DFT-PBEsol run on Fe3 Si1 (Pm-3n, #223) finished: volume of the unit cell (8 atoms) = 87.62 Å³, volume per atom = 10.95 Å³
DFT-r2SCAN run on Pt1 Si4 Ti2 Zr1 (Pm, #6) finished: conventional cell volume = 128.5 Å³, number of formula units Z = 1, volume per atom = 16.07 Å³
DFT-PBE run on Al11 Rh1 Ta4 (C222, #21) finished: unit cell volume (32 atoms) = 506.6 Å³
DFT-r2SCAN run on B4 Mn3 (Immm, #71) finished: cell volume = 114.1 Å³, number of formula units Z = 2, volume per atom = 8.150 Å³